r²SCAN+rVV10 gives amorphous Al₂O₃-HfO₂ (34.2 mol% Al₂O₃, balance HfO₂) (remark: a learned potential made the glass) an isochoric specific heat capacity from harmonic phonons at 500 K of 0.458 J/(g K) and an isochoric specific heat capacity from harmonic phonons at 600 K of 0.477 J/(g K).
PET-OMat-S+D3(BJ) (machine-learned potential) predicts that a 2D slab of Hf₅S₆Se₄ (C2/m) (2-layer stack) has a cleavage energy Ecl of 0.4 J m⁻².
r2SCAN gives the Ca-Pd-Pt compound Ca₃PdPt₂ (Cmmm) (remark: metallic, and in good metals electrons carry most of the heat) a K/G of 2.88, a vl of 3.62 km/s, a transverse sound velocity of 1.76 km/s, a mean sound speed of 1.98 km/s, a Debye temperature θD of 214 K and a minimum lattice thermal conductivity κ_min of 0.52 W/m·K.
r²SCAN+rVV10 gives the magnesium zinc sulfide MgZnS₂ (P-4m2) a G-modulus of 26 GPa and a Young's modulus of 69 GPa.
r²SCAN+rVV10 with HSE06 band edges predicts that BaPd (010)/CaO₂ (001) (remark: this method failed a lab check: a barrier's change between two metals on one substrate) has a Schottky barrier Φn of 1.76 eV and a Schottky barrier Φp of 3.35 eV.
PET-MAD-S 1.6 (machine-learned potential) gives Cs4ZnSb2 (R-3m) a wavenumber of the lowest-lying optical phonon at the Brillouin zone centre (negative if imaginary) of 27.03 1/cm.
MACE-MPA-0 (machine-learned potential) gives the Nb-Mo compound NbMo (C2/m) a bulk modulus of 247 GPa.
HSE06 gives a film, in (10-10) orientation, of CsBr (cesium bromide) (approximately 13 Å thick) a computed min. direct gap of 4.778 eV.
r2SCAN gives PbSnSeTe (C2/m) a ΔHf of -0.4 eV per atom.
r²SCAN+U predicts that the lanthanum nickel aluminum oxide La₄NiAl₃O₁₂ (I4/mmm) has an electric field gradient Vzz at La of 1.03 ×10²¹ V/m², an EFG asymmetry parameter η at the La site of 0.22, an unsigned quadrupole coupling constant (QCC) of La of 5.11 MHz, a highest nuclear quadrupole resonance frequency of lanthanum of 1.09 MHz, an electric field gradient Vzz at Ni of 11.7 ×10²¹ V/m² and an EFG asymmetry parameter η at the Ni site of 0.00.
r2SCAN gives the Ti-Ir-Zn compound Ti₃Ir₂Zn₂ (Cmmm) (remark: metallic, and in good metals electrons carry most of the heat) a K/G of 3.38, a vl of 4.75 km/s, a transverse sound velocity of 2.19 km/s, a mean sound speed of 2.46 km/s, a Debye temperature θD of 298 K and a minimum lattice thermal conductivity κ_min of 0.84 W/m·K.
MACE-MPA-0 (machine-learned potential) predicts that ZrTi2MoZn2 (Cmmm) (+3% uniaxial strain along [001]) has a V/N of 17 Å³ per atom.
r²SCAN+rVV10 gives the strontium phosphide Sr₅P₄ (Cmce) (at T = 300 K) a median MFP of heat-carrying phonons of 35 nm, a median group velocity vg of the heat carriers of 2.6 km/s and a median lifetime of heat-carrying phonons of 13 ps.
PBEsol gives the lanthanum lutetium oxide LaLu₃O₆ (Pmn2₁) ((100) biaxial strain, ε = +1%) a V/N of 13 Å³ per atom.
r2SCAN predicts that the Pd-Au-Al compound Pd₆AuAl (P4/mmm) has a mean atoms-in-molecules (AIM) basin volume for Pd of 16.0 Å³, a mean atoms-in-molecules (AIM) basin volume for Au of 17.4 Å³ and a mean atoms-in-molecules (AIM) basin volume for Al of 6.8 Å³.
PET-MAD-S 1.6 (machine-learned potential) predicts that the Mg-Ta-Au compound MgTaAu₆ (P4/mmm) ((100) biaxial strain, ε = -1.2%) has a strain energy per atom of 1.367 meV/atom and an average in-plane normal stress (+ tensile, − compressive) of -1.057 GPa.
r2SCAN predicts that the Mn-Pd-Cu compound MnPd₁₂Cu₆ (R-3) has an average net Bader charge per Mn atom of 0.98 e, an average net Bader charge per Pd atom of -0.21 e and an average net Bader charge per Cu atom of 0.25 e.
HSE06 gives the indium gallium aluminum arsenide In₂Ga₂AlAs₅ (I-4m2) ((001) biaxial strain, ε = +0.8%) a V/N of 25 Å³ per atom.
r²SCAN+rVV10 gives LiMoAsO₆ (P4₂nm) a density of 5.10 g/cm³ and an E_coh of 4.92 eV per atom. Measurements on LiMoAsO6 (Pna21) find a density of 4.43 g/cm³ (X-ray density).
r²SCAN+rVV10 gives the barium silver sulfide BaAgS₅ (C2/c) a PDOS(EF) of silver 4d orbitals per eV per atom of Ag of 0.057, a PDOS(EF) of barium 5d orbitals per eV per atom of Ba of 0.027 and a PDOS(EF) of sulfur 3p orbitals per eV per atom of S of 0.18.
r²SCAN+rVV10 shifted to the HSE06 gap gives the rubidium sodium aluminum arsenide Rb₂NaAlAs₂ (Ibam) a n (E ∥ a, λ = 589 nm) of 2.91, a refractive index along the b axis at 589 nm of 2.82 and a refractive index for 589 nm light polarised parallel to the c-axis of 3.02.
r2SCAN predicts that the Mg-Ag-Al compound MgAg₅Al₂ (I4/mmm) has a R at λ = 450 nm of 62 %, a R at λ = 550 nm of 65 %, a R at λ = 633 nm of 63 % and a R at λ = 650 nm of 62 %.
r2SCAN gives the silver scandium fluoride AgScF₅ (Immm) (remark: has imaginary modes; without LO-TO splitting) an ω_max(Γ) of 574 1/cm.
r²SCAN+rVV10 shifted to the HSE06 gap predicts that C₂H₈N₂ (P2₁/c) has a direct optical absorption onset E_onset at 1 μm⁻¹ of 6.29 eV, a computed absorption threshold measured from the band-gap energy of 0.28 eV, a direct optical absorption onset E_onset at 10 μm⁻¹ of 6.59 eV, a coefficient of direct absorption for 589 nm light of 0.00 per μm and a theoretical maximum power conversion efficiency of a 0.5 μm thick solar cell from direct absorption of 0.0 %.